Calculated properties

Task: estimate the r2SCAN meta-GGA result for CuZn3 intermetallic [Pmmn].
Answer: copper electric field gradient (Vzz) -0.21 ×10²¹ V/m², EFG asymmetry parameter η at the Cu site 0.43, magnitude of the Cu quadrupole coupling constant 1.11 MHz and maximum copper nuclear quadrupole resonance (NQR) frequency 0.572 MHz

Task: estimate the r²SCAN+rVV10 result for Pt2PTe2 [P63/mmc].
Answer: phosphorus electric field gradient (Vzz) 1.15 ×10²¹ V/m², EFG asymmetry parameter η at the P site 0.00, tellurium electric field gradient (Vzz) -3.78 ×10²¹ V/m² and EFG asymmetry parameter η at the Te site 0.00

Q: What does r²SCAN+rVV10 give for C10H10Li2O8S2 [P21/c]?
A: The lithium electric field gradient (Vzz) is -0.088 ×10²¹ V/m², the EFG asymmetry parameter η at the Li site is 0.14, the magnitude of the Li quadrupole coupling constant is 0.085 MHz, the maximum lithium nuclear quadrupole resonance (NQR) frequency is 0.043 MHz, the sulfur electric field gradient (Vzz) is -2.09 ×10²¹ V/m² and the EFG asymmetry parameter η at the S site is 0.49.

Q: What does r2SCAN meta-GGA give for LaRh3P [I4mm]?
A: The lanthanum electric field gradient (Vzz) is 0.44 ×10²¹ V/m², the EFG asymmetry parameter η at the La site is 0.00, the magnitude of the La quadrupole coupling constant is 2.19 MHz, the maximum lanthanum nuclear quadrupole resonance (NQR) frequency is 0.470 MHz, the phosphorus electric field gradient (Vzz) is -3.94 ×10²¹ V/m² and the EFG asymmetry parameter η at the P site is 0.00.